DFT results

At the DFT-PBEsol level, ordered TaTiGe0.5Si0.5 in #99 shows a lowest optical phonon at the zone centre (negative if imaginary) of 82.63 cm⁻¹.

According to DFT-PBEsol, Cs2Cd2SnTe4 in #12 (uniaxial strain ∥ [100]: -3%) has a lowest optical phonon at the zone centre (negative if imaginary) of 35.31 cm⁻¹, a mean electronic relative permittivity of 8.396 and a long-wavelength refractive index (mean over directions) of 2.897.

At the HSEsol level, V2PdAg in #123 shows a lowest optical phonon at the zone centre (negative if imaginary) of 83.58 cm⁻¹.

According to PET-OMat-S (machine-learned potential), Y2SnAlC in #123 has a lowest optical phonon at the zone centre (negative if imaginary) of 65.98 cm⁻¹.

According to DFT-r2SCAN, LaNiAl3 in #119 (using the LaNiGa3 cell parameters) has a lowest optical phonon at the zone centre (negative if imaginary) of 51.86 cm⁻¹.

According to DFT-r2SCAN, YTiC in #129 (using the YTiO cell parameters) has a lowest optical phonon at the zone centre (negative if imaginary) of 119.3 cm⁻¹.

According to PET-OMat-S (machine-learned potential), W5Pt in #65 has a lowest optical phonon at the zone centre (negative if imaginary) of 53.27 cm⁻¹.

According to r2SCAN+D3(BJ), ordered HfS1.5Se0.5 in #6 (-2.25% (100) biaxial strain) has a lowest optical phonon at the zone centre (negative if imaginary) of 61.80 cm⁻¹.

According to DFT-r2SCAN, CdHgZn2Se4 in R3m has a lowest optical phonon at the zone centre (negative if imaginary) of 21.77 cm⁻¹.

At the DFT-HSE06 level, Ba2H2O2ClBr in P3m1 shows a lowest optical phonon at the zone centre (negative if imaginary) of 25.13 cm⁻¹.

At the MACE-MPA-0 (machine-learned potential) level, HfPt in #129 shows a lowest optical phonon at the zone centre (negative if imaginary) of 64.42 cm⁻¹.

At the DFT-HSE06 level, MgIrGa in #107 (+1% (001) biaxial strain) shows a lowest optical phonon at the zone centre (negative if imaginary) of 166.8 cm⁻¹.

According to DFT-PBEsol, orthorhombic zirconium molybdate (+0.8% (001) biaxial strain) has a lowest optical phonon at the zone centre (negative if imaginary) of 32.99 cm⁻¹, a mean electronic relative permittivity of 3.726 and a long-wavelength refractive index (mean over directions) of 1.930.

At the DFT-r2SCAN level, Hf2Co in #164 (remark: doubtful) shows a lowest optical phonon at the zone centre (negative if imaginary) of -132.3 cm⁻¹.

According to DFT-HSE06, Mg2Ga3 in R-3m has a lowest optical phonon at the zone centre (negative if imaginary) of 50.97 cm⁻¹.

At the r2SCAN+D3(BJ) level, ordered SbSeBr0.75Cl0.25 in #8 shows a lowest optical phonon at the zone centre (negative if imaginary) of 20.66 cm⁻¹.

At the DFT-PBEsol level, Ga4Al2As5Sb in #156 shows a lowest optical phonon at the zone centre (negative if imaginary) of 34.86 cm⁻¹.

According to DFT-PBEsol, Sc2YS in #166 has a lowest optical phonon at the zone centre (negative if imaginary) of 73.69 cm⁻¹.

At the DFT-PBEsol level, Ta3Mo5 in #65 shows a lowest optical phonon at the zone centre (negative if imaginary) of 143.5 cm⁻¹, an electron-phonon coupling constant λ of 0.236 and an electrons' mean free path at 300 K of 18.41 nm.

At the DFT-HSE06 level, V4Cr in #87 shows a lowest optical phonon at the zone centre (negative if imaginary) of 193.7 cm⁻¹.

At the DFT-r2SCAN level, Ca2Rh3Pd in R-3m shows a lowest optical phonon at the zone centre (negative if imaginary) of 88.84 cm⁻¹.

At the DFT-HSE06 level, Zr3In in P63/mmc shows a lowest optical phonon at the zone centre (negative if imaginary) of 101.2 cm⁻¹.

According to PET-OMAD-S (machine-learned potential), SnGe5Se5Te in P3m1 (at 1.5 GPa) has a lowest optical phonon at the zone centre (negative if imaginary) of 28.23 cm⁻¹.

At the DFT-r2SCAN level, BeCd3Se2Te2 in #25 shows a lowest optical phonon at the zone centre (negative if imaginary) of 29.75 cm⁻¹.

At the EAM (force field) level, CoPdNi4 in #65 shows a lowest optical phonon at the zone centre (negative if imaginary) of 146.9 cm⁻¹.

At the PET-MAD-S 1.6 (machine-learned potential) level, Ti2PtPdGa2 in #187 (at 8 GPa) shows a lowest optical phonon at the zone centre (negative if imaginary) of 74.75 cm⁻¹.

According to PET-OMat-S (machine-learned potential), AuGa7 in #225 has a lowest optical phonon at the zone centre (negative if imaginary) of -33.65 cm⁻¹.

According to CHGNet 0.3.0 (machine-learned potential), MnAlF5 in #71 (+0.8% (100) biaxial strain) has a lowest optical phonon at the zone centre (negative if imaginary) of -27.35 cm⁻¹.

At the HSE06+D3 level, gamma-gallium selenide in #160 (uniaxial strain ∥ [1-100]: -1%) shows a lowest optical phonon at the zone centre (negative if imaginary) of 57.85 cm⁻¹.

According to optPBE-vdW, ceria (CeO2) (+1.5% (111) biaxial strain) has a lowest optical phonon at the zone centre (negative if imaginary) of 246.2 cm⁻¹.

According to r2SCAN+rVV10, graphite (C) in P63/mmc (-1% uniaxial strain along [1-100]) has a lowest optical phonon at the zone centre (negative if imaginary) of 47.11 cm⁻¹.

At the HISS level, Sn3Te2Se in R32 shows a lowest optical phonon at the zone centre (negative if imaginary) of -115.3 cm⁻¹.